Computed values

L12 ZnPt$_{3}$; r2SCAN; magnetic moment: 0.0 μB per atom